DFT results

Task: estimate the r2SCAN+rVV10 result for As4SiV4 (space group Pmmn).
Answer: maximum on-site magnetic moment 1.00 μB, magnetic polarization J 0.00 T, magnitude of the spin polarisation P at the Fermi energy 0.00 % and E(lowest non-FM order) − E(FM) -15 meV per magnetic atom

Q: What does r2SCAN give for Al3Fe2Ni (space group Pmmm)?
A: The maximum on-site magnetic moment is 2.37 μB, the magnetic polarization J is 0.00 T, the magnitude of the spin polarisation P at the Fermi energy is 0.00 % and the E(lowest non-FM order) − E(FM) is -28 meV per magnetic atom.

Q: What does r2SCAN give for AsCu3MnRu (space group P3m1)?
A: The maximum on-site magnetic moment is 3.81 μB, the magnetic polarization J is 0.63 T, the magnitude of the spin polarisation P at the Fermi energy is 3 % and the E(lowest non-FM order) − E(FM) is 6 meV per magnetic atom.

Q: What does r2SCAN give for Li2O6RuV (space group Pc)?
A: The maximum on-site magnetic moment is 1.28 μB, the magnetic polarization J is 0.00 T and the E(lowest non-FM order) − E(FM) is -159 meV per magnetic atom.

Task: estimate the r2SCAN result for O7V2Y2 (space group Fd-3m).
Answer: maximum on-site magnetic moment 0.84 μB, magnetic polarization J 0.19 T, magnitude of the spin polarisation P at the Fermi energy 100 % and E(lowest non-FM order) − E(FM) 9 meV per magnetic atom

Q: What does r2SCAN+U give for Al2O5Ru (space group C2/c)?
A: The maximum on-site magnetic moment is 1.20 μB, the magnetic polarization J is 0.00 T and the E(lowest non-FM order) − E(FM) is -17 meV per magnetic atom.

Q: What does r2SCAN+U give for Ba2CoO7Si2 (space group P-42_1m)?
A: The maximum on-site magnetic moment is 2.54 μB, the magnetic polarization J is 0.00 T and the E(lowest non-FM order) − E(FM) is -3 meV per magnetic atom.

Task: estimate the r2SCAN result for Mn2PdGa (space group I4/mmm) (remark: the magnetic order is undecided).
Answer: maximum on-site magnetic moment 3.93 μB, magnetic polarization J 0.60 T, magnitude of the spin polarisation P at the Fermi energy 35 % and E(lowest non-FM order) − E(FM) -47 meV per magnetic atom